DFT results

With r2SCAN, we obtain for BaZr4Tc3Sb (Cmmm) a ΔHf of -0.6 eV atom⁻¹.